{"compound": "Sc₃Cu₄Ga₇", "space_group": "C2/m", "method": "r²SCAN", "compression modulus [GPa]": 106}
{"compound": "Zr₄RuN₂", "space_group": "Cmcm", "system": "Ti incorporated on the Zr sublattice (next to 2 N and 2 Ru), 1 out of 16", "method": "GGA-PBEsol", "remark": "doubtful: it relaxed to a cell whose proportions differ from the given one's by over 8%", "DOS within ~0.4 eV of E_F [states/eV per atom]": 0.510}
{"compound": "CrB-type ScSi", "method": "r2SCAN, with independent particles", "extinction coefficient κ of the film at a wavelength of 193 nm": 2.50, "film refractive index at 193 nm": 1.80}
{"compound": "crystalline IrRu on amorphous ZrO2", "method": "r²SCAN", "remark": "a learned potential made the glass", "vacuum work function of the separated metal slab [eV]": 5.312, "unrelaxed interfacial separation energy per unit area [J/m²]": 1.420}
{"compound": "CuAl2-type Mn₂B", "system": "Mn vacancy diffusion, path: the easiest that leads in all three directions", "method": "r2SCAN on a learned potential's paths", "energy barrier for 3D migration [eV]": 2.19}
{"compound": "ZrMnGa", "space_group": "Amm2", "method": "r²SCAN", "magnetic moment per atom [Bohr magnetons per atom]": 0.00}
{"compound": "AgInSnTe₄", "space_group": "I4̄", "method": "r2SCAN+rVV10", "Ag-projected mean phonon frequency [1/cm]": 78, "In-projected mean phonon frequency [1/cm]": 113, "Sn-projected mean phonon frequency [1/cm]": 130, "Te-projected mean phonon frequency [1/cm]": 101}
{"compound": "Ba6SrZr(BO3)6", "space_group": "R-3", "system": "Ba vacancy, in the growth that favours it most", "method": "r2SCAN with HSE06 band edges", "remark": "further charges may be stable", "formation energy in the 0 charge state with the Fermi level at the valence band maximum [eV]": 4.15, "formation energy in the -1 charge state with the Fermi level at the valence band maximum [eV]": 4.33, "formation energy in the -2 charge state with the Fermi level at the valence band maximum [eV]": 6.23}
{"compound": "R3̄m PdCoO₂ (0001)/Pm3̄m ThRh₃ (111) interface", "method": "r2SCAN+rVV10", "separation work [J/m²]": 4.52, "shortest nearest-neighbor distance across the interface [Å]": 2.73, "Φ(film) − Φ(substrate) [eV]": 0.40}
{"compound": "LaAuSbBi", "space_group": "Pmm2", "method": "r²SCAN", "theoretical VBM–CBM gap [eV]": 0.00}
{"compound": "RbFeNbS3", "space_group": "P21/m", "method": "r²SCAN", "V_zz at the Nb nucleus [×10²¹ V/m²]": -2.97, "niobium electric field gradient (EFG) asymmetry parameter": 0.05, "magnitude of e²qQ/h at the Nb site [MHz]": 22.9, "max. NQR freq. (Nb) [MHz]": 3.82}
{"compound": "ScTaCoRu", "space_group": "F-43m", "method": "r²SCAN", "number of electrons in occupied 4d states per Ru atom": 7.4, "occupied Ru 4d band centre relative to E_F [eV]": -2.96}
{"compound": "CaRhSn2", "space_group": "Cmcm", "system": "(001) surface, ending in Sn over CaRh", "method": "r²SCAN", "displacement of surface tin atoms away from the middle of the slab [Å]": -0.09}
{"compound": "Ti₄SiO", "space_group": "P2/m", "method": "DFT-LDA", "remark": "without LO-TO splitting", "top zone-centre optical mode [1/cm]": 660}
{"compound": "InAsTe3", "space_group": "P21/m", "system": "(100) surface", "method": "r²SCAN", "work function Φ [eV]": 4.72}
{"compound": "TaFe₃", "space_group": "R3m", "method": "r²SCAN", "number of electrons in occupied 5d states per Ta atom": 4.1, "occupied Ta 5d band centre relative to E_F [eV]": -2.78, "number of electrons in occupied 3d states per Fe atom": 6.7, "occupied Fe 3d band centre relative to E_F [eV]": -2.83}
{"compound": "Mg4RhBi", "space_group": "C2/c", "method": "r²SCAN", "ΔE_f [eV per atom]": -0.29}
{"compound": "Sn(PO4)F", "space_group": "Pnma", "method": "r²SCAN", "energy above the ground-state hull [meV atom⁻¹]": 0.0, "cohesive energy [eV per atom]": 4.99, "mass per unit volume [g/cm3]": 4.31, "E_form (SOC) [eV per atom]": -2.287}
{"compound": "Pm3̄m RbCaF₃ (100)/P3̄m1 Ho₂O₂Se (0001) interface", "method": "r2SCAN+rVV10", "separation work [J/m²]": 0.956, "shortest nearest-neighbor distance across the interface [Å]": 2.26, "interfacial dipole [eV]": -1.97}
{"compound": "Cs₂Te₂S", "space_group": "P2₁", "method": "r2SCAN+rVV10", "modulus of rigidity [GPa]": 8, "tensile modulus [GPa]": 20}
{"compound": "Na₃BrI₂", "space_group": "Imm2", "method": "PET-OMat-S (machine-learned potential)", "minimum optical phonon frequency ω_min at the Γ point (imaginary modes negative) [1/cm]": 25.76}
{"compound": "TaCrB₄", "space_group": "P6/mmm", "method": "r²SCAN", "first-neighbor distance r(B–B) [Å]": 1.76, "nearest-neighbour Cr–B distance [Å]": 2.33, "nearest-neighbour Ta–B distance [Å]": 2.43}
{"compound": "Ag2TeSe2S", "space_group": "Cmc21", "method": "r2SCAN+rVV10", "nearest-neighbour Te–S distance [Å]": 2.40, "nearest-neighbour Ag–S distance [Å]": 2.49, "nearest-neighbour Te–Se distance [Å]": 2.52}
{"compound": "Rh₂IrZn₅", "space_group": "I4/mmm", "method": "r²SCAN", "unscreened Drude plasma energy [eV]": 4.60, "minimum unscreened plasma energy over polarizations [eV]": 4.13, "lowest plasmon frequency [eV]": 13.43, "plasmonic FOM (−Re ε/Im ε) at 633 nm": 0.15, "opaque-surface solar absorptance α_sol [%]": 38, "visible light transmittance of a 10 nm film [%]": 23}
{"compound": "Hf₄PtPd", "space_group": "P4/mmm", "method": "rev-vdW-DF2", "ΔE_f [eV per atom]": -0.67}
{"compound": "CoNi₃Si₄(012) surface", "space_group": "P2₁/m", "system": "terminated by 4 Si over CoNi₃", "method": "r²SCAN", "surface energy γ [J/m²]": 1.83}
{"compound": "MgTe₀.₈₉₆Se₀.₁₀₄", "space_group": "P6₃mc", "system": "random alloy", "method": "HSE", "theoretical band-gap energy (incl. SOC) [eV]": 3.01, "theoretical band gap bowing parameter [eV]": 1.64}
{"compound": "Rb₂K₄SbBi", "space_group": "P6̄m2", "system": "Cs incorporated on the Rb sublattice (next to 3 Bi and 6 K), 1 out of 6", "method": "HSEsol", "theoretical widest DOS gap near the Fermi level E_F [eV]": 0.445, "theoretical occupied-unoccupied gap [eV]": 0.445}
{"compound": "InWO₄", "space_group": "C2/m", "system": "temperature: 600, bands: hse06, carriers: holes, doping: 19", "method": "perturbation theory (r2SCAN+U)", "ion-clamped dielectric constant passed to AMSET": 5.9}
{"compound": "Ag₃AsSe₄", "space_group": "P4̄3m", "method": "HSE", "DOS within ~0.4 eV of E_F [states/eV per atom]": 0.206}
{"compound": "Rb₅EuMo₄O₁₆", "space_group": "P2/m", "method": "r2SCAN shifted to the HSE06 gap", "refractive index in the long-wavelength limit": 1.78, "high-frequency dielectric constant": 3.17, "index of refraction at 589 nm": 1.81, "birefringence Δn at long wavelengths": 0.035, "birefringence at 589 nm": 0.040, "Abbe number V_d": 32}
{"compound": "Bi₂Pt₂O₇ pyrochlore", "method": "r2SCAN shifted to the HSE06 gap with spin–orbit coupling", "refractive index in the long-wavelength limit": 2.77, "high-frequency dielectric constant": 7.66, "index of refraction at 589 nm": 3.04, "direct optical absorption onset E_onset at 1 μm⁻¹ [eV]": 2.29, "theoretical onset energy in excess of the band gap E_g [eV]": 0.45, "direct optical absorption onset E_onset at 10 μm⁻¹ [eV]": 3.06}